Compound & Symmetry & Functional & Remark & Result \\
\hline
CrLi10Si3O14 & P1, triclinic & r2SCAN & - & unit cell volume 280.6 Å³; number of atoms in the cell 28 \\
CuSnBi & F-43m & PBEsol & - & unit cell volume (12 atoms) 283.9 Å³; volume per atom 23.66 Å³ \\
Ni4Cr & I4/m, tetragonal & PBEsol & - & unit cell volume 104.1 Å³; number of atoms in the cell 10 \\
Hg3HfCl6 & C2/m & HSE06+D3 & - & unit cell volume (Z = 2) 525.8 Å³; volume per atom 26.29 Å³ \\
ordered InP0.5As0.5 & R3m, rhombohedral & PET-MAD-S 1.6 (machine-learned potential) & - & unit cell volume (hexagonal axes) 324.5 Å³; number of atoms in the cell 12 \\
Co3Ru5 & Im-3m, cubic & AM05 & - & unit cell volume (Z = 2) 197.5 Å³ \\
TaNb2W4Cu & R-3m & PBEsol & - & unit cell volume (hexagonal axes) 381.5 Å³; number of atoms in the cell 24 \\
Ta2MnSe4 & C2/m, monoclinic & PBEsol & - & unit cell volume (14 atoms) 269.4 Å³ \\
Ge3C & Imm2 & r2SCAN+SOC & - & unit cell volume 275.6 Å³; number of atoms in the cell 16 \\
ScGaO3 & C2/m, monoclinic & LDA & - & unit cell volume (Z = 4) 213.9 Å³ \\
Au4Hg3 & Immm & r2SCAN & - & unit cell volume 270.4 Å³; number of formula units Z 2 \\
Al2CaC2 & P2/m, monoclinic & r2SCAN & doubtful & unit cell volume (Z = 1) 73.21 Å³ \\
Al5InSbAs5 & Pm, monoclinic & PET-MAD-S 1.6 (machine-learned potential) & - & unit cell volume 297.8 Å³; number of atoms in the cell 12 \\
B2 FeCo & Pm-3m, cubic & PBE & - & unit cell volume 23.16 Å³; number of atoms in the cell 2 \\
Ga2PtRu & P4/mmm, tetragonal & r2SCAN+rVV10 & - & unit cell volume (Z = 1) 55.65 Å³ \\
In2CdSiO6 & R-3, rhombohedral & PET-OMAD-S (machine-learned potential) & - & unit cell volume (hexagonal axes, Z = 3) 342.3 Å³ \\
CuLu2RbSeS3 & Cmcm, orthorhombic & r2SCAN & - & unit cell volume (32 atoms) 738.6 Å³ \\
TiRb2Sb2 & Ibam, orthorhombic & PBEsol & - & unit cell volume (20 atoms) 788.8 Å³; volume per atom 39.44 Å³ \\
LaCuPCl & R3m & revPBE & - & unit cell volume (hexagonal axes, Z = 3) 402.6 Å³; volume per atom 33.55 Å³ \\
TcW5SrCs9O24 & P1, triclinic & HSE06 & - & unit cell volume (40 atoms) 1017 Å³ \\
PbZn3Te4 & R3m & LDA & - & unit cell volume (hexagonal axes) 737.2 Å³; number of atoms in the cell 24; volume per atom 30.72 Å³ \\
NiPd2RuGe2 & P4/nmm, tetragonal & PBE & - & unit cell volume (12 atoms) 179.0 Å³ \\
AlAgYLa & P4mm, tetragonal & r2SCAN & - & unit cell volume (4 atoms) 102.5 Å³; volume per atom 25.61 Å³ \\
Bi2SrNa4 & R-3m, rhombohedral & HSE06+D3 & - & unit cell volume (hexagonal axes, Z = 3) 603.1 Å³ \\